Calculations on Cs2NaAgF6 [Fm-3m] with DFT (PBEsol) yield a cell volume of 687.9 Å³, a number of formula units Z of 4 and a volume per atom of 17.20 Å³.
With r²SCAN+rVV10, we obtain for rhombohedral Rb₄LaNp₃S₈ [R-3m] a volume of the unit cell (hexagonal axes, Z = 3) of 1395 Å³.
Calculations on rhombohedral Ti₂Ru₃Ni [R-3m] with r2SCAN meta-GGA yield a cell volume V (hexagonal axes, Z = 3) of 258.7 Å³.
Calculations on Sr2HfTiO6 [P4/m] with MACE-MPA-0 (machine-learned potential) yield a volume of the conventional unit cell of 131.0 Å³ and a number of atoms in the cell of 10.
Calculations on trigonal Ga₅InN₄As₂ [P3m1] with r2SCAN meta-GGA yield a conventional cell volume of 186.6 Å³, a number of formula units Z of 1 and a volume per atom of 15.55 Å³.
With Stillinger-Weber (force field), we obtain for Hg2SSe [P-4m2] a unit-cell volume of 106.3 Å³ and a number of formula units Z of 1.
With PET-OMat-S (machine-learned potential), we obtain for cubic SrCaHfZrO₆ [F-43m] a unit-cell volume of 566.6 Å³, a number of formula units Z of 4 and a volume per atom of 14.17 Å³.
Calculations on fluorite thorium(IV) oxide with DFT (PBEsol) yield a unit cell volume (12 atoms) of 171.6 Å³.
Calculations on tetragonal LaRhN [P4/mmm] with r2SCAN meta-GGA yield a cell volume (Z = 1) of 53.88 Å³ and a volume per atom of 17.96 Å³.
With r2SCAN meta-GGA, we obtain for tetragonal LaCeGe₄ [I-4m2] a unit cell volume (12 atoms) of 283.9 Å³.
With PBE+D3(BJ), we obtain for In4Te2SeS [P3m1] a cell volume (8 atoms) of 249.9 Å³.
With DFT (PBEsol), we obtain for rhombohedral MnCo₃ [R-3m] a cell volume (hexagonal axes) of 132.1 Å³, a number of formula units Z of 3 and a volume per atom of 11.01 Å³.
Calculations on hexagonal AlB₂ (aluminium diboride) [P6/mmm] with r2SCAN meta-GGA yield a cell volume V (Z = 1) of 25.35 Å³.
Calculations on monoclinic PdNiGe₂ [P2₁/m] with PET-OMat-S (machine-learned potential) yield a unit cell volume (Z = 2) of 121.5 Å³ and a volume per atom of 15.19 Å³.
With r2SCAN meta-GGA, we obtain for trigonal LiTaFe₂Si₂ [P-3m1] a cell volume V of 80.28 Å³, a number of formula units Z of 1 and a volume per atom of 13.38 Å³.
Calculations on rhombohedral SbNiO₃ [R3] with MACE-MPA-0 (machine-learned potential) yield a conventional cell volume (hexagonal axes, 30 atoms) of 365.1 Å³ and a volume per atom of 12.17 Å³.
Calculations on monoclinic SrSnNb₂O₈ [C2/m] with HSE12s yield a conventional cell volume (Z = 2) of 394.0 Å³ and a volume per atom of 16.42 Å³.
With BEEF-vdW, we obtain for triclinic CuAgCdGeS₃Se [P1] a unit-cell volume (Z = 1) of 186.8 Å³.
Calculations on tetragonal BaAuTeF [P4/nmm] with DFT (PBE) yield a unit cell volume of 200.9 Å³ and a number of atoms in the cell of 8.
Calculations on monoclinic PbSnGeTe₃ [Cm] with r²SCAN+rVV10 yield a cell volume V of 373.2 Å³ and a number of formula units Z of 2.
With DFT (PBEsol), we obtain for orthorhombic SiO₂ (silicon(IV) oxide) [C222₁] a unit cell volume of 365.7 Å³, a number of atoms in the cell of 24 and a volume per atom of 15.24 Å³.
With DFT (PBEsol), we obtain for tetragonal ordered Ba₀.₅Ca₀.₅RuO₃ [I-42m] a conventional cell volume of 240.0 Å³ and a number of atoms in the cell of 20.
Calculations on AuCu3-type YSn₃ [Pm-3m] with CHGNet 0.3.0 (machine-learned potential) yield a unit cell volume of 104.7 Å³ and a number of atoms in the cell of 4.
Calculations on orthorhombic WMo₃S₈ [Imm2] with GFN1-xTB (tight binding) (remark: doubtful: it relaxed to a cell whose proportions differ from the given one's by over 8%) yield a conventional cell volume of 421.7 Å³ and a number of formula units Z of 2.
With DFT-LDA, we obtain for NbPd2 [Immm] a conventional cell volume of 89.63 Å³ and a number of formula units Z of 2.
With PBE0, we obtain for rhombohedral Ga₅Al₂P₃Sb₄ [R3m] a unit cell volume (hexagonal axes) of 1054 Å³ and a number of formula units Z of 3.
With LAK, we obtain for monoclinic Li₅TaO₅ [C2/m] a cell volume (22 atoms) of 217.2 Å³ and a volume per atom of 9.874 Å³.
With DFT (PBEsol), we obtain for NbCr6Mo [P4/mmm] a cell volume (Z = 1) of 99.67 Å³.
Calculations on monoclinic ScBiS₃ [P2₁/m] with DFT (PBEsol) yield a unit cell volume (10 atoms) of 248.6 Å³ and a volume per atom of 24.86 Å³.
Calculations on cubic Ca₂TiMnO₆ [Fm-3m] with DFT (PBEsol) (remark: not the ground state) yield a volume of the unit cell (Z = 4) of 430.1 Å³ and a volume per atom of 10.75 Å³.
Calculations on MnPt7Ge2 [I4/mmm] with MACE-MPA-0 (machine-learned potential) yield a volume of the conventional unit cell (Z = 2) of 323.8 Å³.
With r2SCAN meta-GGA, we obtain for BaSb2Se2S2 [P-1] a unit cell volume (14 atoms) of 453.3 Å³ and a volume per atom of 32.38 Å³.